Computed values

crystal & space group & system & functional & uniaxial stress (+ tensile, − compressive) [GPa] \\
\hline
ordered SnW$_{0.5}$Mo$_{0.5}$S$_4$ & #156 & uniaxial strain ∥ [1$\bar{1}$00]: -1% & r²SCAN+D3(BJ) & -2.165 \\